DFT (r2SCAN) run on tetragonal CuMgSc2 [P4/mmm, tetragonal] finished: cell volume V = 81.40 Å³, number of formula units Z = 1, volume per atom = 20.35 Å³
r²SCAN+rVV10 run on tetragonal BiMgRb [P4/nmm, tetragonal] finished: cell volume V = 211.1 Å³, number of atoms in the cell = 6
DFT (PBEsol) run on cubic aluminum orthovanadate [F-43m, cubic] finished: cell volume V = 508.9 Å³, number of formula units Z = 4
DFT (r2SCAN) run on rhombohedral As2KSn2 [R-3m, rhombohedral] finished: cell volume V (hexagonal axes, Z = 3) = 428.1 Å³
PET-OMat-S (machine-learned potential) run on Sn2Zn3S3Se2 [R3m] finished: cell volume V (hexagonal axes, 30 atoms) = 793.0 Å³
DFT (r2SCAN) run on hexagonal barium monoxide [P6_3/m, hexagonal] finished: cell volume V (Z = 6) = 383.5 Å³, volume per atom = 31.96 Å³
r²SCAN+U+rVV10 run on orthorhombic CuMnO4V [Cmcm, orthorhombic] finished: cell volume V = 321.7 Å³, number of formula units Z = 4
PET-OMat-S (machine-learned potential) run on NaAsSeTe [P3m1] finished: cell volume V = 138.7 Å³, number of atoms in the cell = 4
DFT-LDA run on monoclinic Br3I5Mg4 [Cm, monoclinic] finished: cell volume V = 723.8 Å³, number of formula units Z = 2
DFT (PBE) run on tetragonal lanthanum gallate [I4/mcm, tetragonal] finished: cell volume V (20 atoms) = 241.9 Å³, volume per atom = 12.09 Å³
DFT (r2SCAN) run on rhombohedral F6FrRe [R-3m, rhombohedral] finished: cell volume V (hexagonal axes, 24 atoms) = 474.0 Å³
PET-OMAD-S (machine-learned potential) run on cubic zirconium(IV) sulfide [Fm-3m, cubic] finished: cell volume V (12 atoms) = 235.3 Å³
DFT (r2SCAN) run on CaZnO2 [Pnma] finished: cell volume V = 190.2 Å³, number of formula units Z = 4
DFT (PBEsol) run on cubic NZn [F-43m, cubic] finished: cell volume V (8 atoms) = 92.29 Å³, volume per atom = 11.54 Å³
r²SCAN+D3(BJ)-ATM run on tetragonal BeTe2Zn [P-4m2, tetragonal] finished: cell volume V = 100.7 Å³, number of formula units Z = 1
DFT (PBEsol) run on orthorhombic FeLaSn2 [Cmcm, orthorhombic] finished: cell volume V (Z = 4) = 374.1 Å³, volume per atom = 23.38 Å³
r²SCAN+rVV10 run on monoclinic CoMg2Se3 [Cm, monoclinic] finished: cell volume V (Z = 24) = 2948 Å³, volume per atom = 20.47 Å³
PET-MAD-S 1.6 (machine-learned potential) run on tetragonal Ga6La [P4/nbm, tetragonal] (remark: doubtful) finished: cell volume V = 285.2 Å³, number of formula units Z = 2
DFT (r2SCAN) run on cubic AlIrTiZn [F-43m, cubic] finished: cell volume V (16 atoms) = 229.2 Å³
rSCAN run on orthorhombic AlFeLi2O4 [Pmn2_1, orthorhombic] finished: cell volume V (16 atoms) = 166.4 Å³
r²SCAN+rVV10 run on orthorhombic C22H14Br2N2 [Pnc2, orthorhombic] finished: cell volume V = 880.0 Å³, number of formula units Z = 2
DFT (PBEsol) run on NaAu2As [Cmcm] finished: cell volume V (16 atoms) = 339.2 Å³
r²SCAN+U run on cubic tungsten dioxide [Fm-3m, cubic] finished: cell volume V = 121.7 Å³, number of atoms in the cell = 12
r²SCAN+rVV10 run on orthorhombic Ca3O7Sn2 [Cmmm, orthorhombic] finished: cell volume V = 319.9 Å³, number of atoms in the cell = 24